Calculated properties

According to DFT-r2SCAN, Y₃ZrS₆ (R-3, No. 148) has a plasma energy of 0.25 eV, a √⟨v_F²⟩ of 1.04 ×10⁵ m/s, a figure of merit ρ_0λ of 914 ×10⁻¹⁶ Ω m², a lowest Drude plasma frequency of 0.24 eV, a maximum plasma energy ħω_p of 0.26 eV and a resistivity–mean free path product along the best axis of 856 ×10⁻¹⁶ Ω m².
At the DFT-r2SCAN level, HfZr5 (Cmmm) shows a plasma energy of 5.61 eV, a √⟨v_F²⟩ of 4.46 ×10⁵ m/s, a figure of merit ρ_0λ of 7.45 ×10⁻¹⁶ Ω m², a lowest Drude plasma frequency of 5.26 eV, a maximum plasma energy ħω_p of 5.81 eV and a resistivity–mean free path product along the best axis of 6.86 ×10⁻¹⁶ Ω m².
At the DFT-r2SCAN level, Y₃MnIn₃Ge₂ (P-62m, No. 189) shows a plasma energy of 1.82 eV, a √⟨v_F²⟩ of 2.29 ×10⁵ m/s, a figure of merit ρ_0λ of 38.6 ×10⁻¹⁶ Ω m², a lowest Drude plasma frequency of 1.68 eV, a maximum plasma energy ħω_p of 2.08 eV and a resistivity–mean free path product along the best axis of 31.7 ×10⁻¹⁶ Ω m².
According to DFT-r2SCAN, Sc₃HfZr₂N₆ (C2/m, No. 12) has a plasma energy of 6.22 eV, a √⟨v_F²⟩ of 8.61 ×10⁵ m/s, a figure of merit ρ_0λ of 11.2 ×10⁻¹⁶ Ω m², a lowest Drude plasma frequency of 6.19 eV, a maximum plasma energy ħω_p of 6.25 eV and a resistivity–mean free path product along the best axis of 11.0 ×10⁻¹⁶ Ω m².
According to DFT-r2SCAN, Rb₆SnF₁₂ (R-3, No. 148) has a plasma energy of 0.16 eV, a √⟨v_F²⟩ of 0.14 ×10⁵ m/s, a figure of merit ρ_0λ of 283 ×10⁻¹⁶ Ω m², a lowest Drude plasma frequency of 0.14 eV, a maximum plasma energy ħω_p of 0.18 eV and a resistivity–mean free path product along the best axis of 258 ×10⁻¹⁶ Ω m².
According to DFT-r2SCAN, Pt₂Ge₅ (C2/c, No. 15) has a plasma energy of 3.40 eV, a √⟨v_F²⟩ of 5.98 ×10⁵ m/s, a figure of merit ρ_0λ of 27.9 ×10⁻¹⁶ Ω m², a lowest Drude plasma frequency of 2.23 eV, a maximum plasma energy ħω_p of 4.19 eV and a resistivity–mean free path product along the best axis of 19.4 ×10⁻¹⁶ Ω m².
At the DFT-r2SCAN level, Y₂MnIr₂ (Immm, No. 71) shows a plasma energy of 2.87 eV, a √⟨v_F²⟩ of 3.14 ×10⁵ m/s, a figure of merit ρ_0λ of 20.8 ×10⁻¹⁶ Ω m², a lowest Drude plasma frequency of 2.59 eV, a maximum plasma energy ħω_p of 3.05 eV and a resistivity–mean free path product along the best axis of 18.6 ×10⁻¹⁶ Ω m².
At the DFT-r2SCAN level, YCo₃ (R-3m, No. 166) shows a plasma energy of 3.10 eV, a √⟨v_F²⟩ of 2.51 ×10⁵ m/s, a figure of merit ρ_0λ of 16.4 ×10⁻¹⁶ Ω m², a lowest Drude plasma frequency of 3.03 eV, a maximum plasma energy ħω_p of 3.23 eV and a resistivity–mean free path product along the best axis of 15.8 ×10⁻¹⁶ Ω m².